{"formula": "Tl2SnCl6", "sg": "Fm-3m", "xc": "r²SCAN+rVV10", "computed least direct gap with spin-orbit coupling [eV]": 2.82}